DFT results

Crystal & Space group & Method & Remark & Total magnetic moment [μB/formula unit] \\
\hline
C$_{12}$H$_{20}$CoN$_{2}$O$_{12}$ & C2/m, no. 12 & r²SCAN+SOC & another spin order may be lower & 3.00 \\
TiNbCo$_{2}$Pt$_{2}$Al$_{2}$ & C222, no. 21 & PBEsol & another spin order may be lower & 1.05 \\
AgCu$_{2}$O$_{4}$ & P2$_{1}$/c, no. 14 & r²SCAN & the magnetic order is undecided & 0.93 \\
kieserite-type CoSO$_{4}$·H$_{2}$O & - & r²SCAN+U & - & 0.00 \\
K$_{2}$(BF$_{4}$)F$_{2}$ & Cm, no. 8 & r²SCAN+rVV10 & the magnetic order is undecided & 0.00 \\
Na2HfSe3 & C2/m & r²SCAN & - & 0.00 \\
RhBiSb & P21/c & r²SCAN & - & 0.00 \\
PdNi & R$\bar{3}$m, no. 166 & optB88-vdW & - & 1.08 \\
AlTi2V2N3 & P63/mmc & r²SCAN & - & 0.00 \\
NiWF$_{6}$ & R$\bar{3}$, no. 148 & MGGAC & - & 0.00 \\
CaTiTeO$_{6}$ & Pna2$_{1}$, no. 33 & r²SCAN & - & 0.00 \\
SrEuSe$_{2}$ & P6$_{3}$mc, no. 186 & r²SCAN & - & 7.0 \\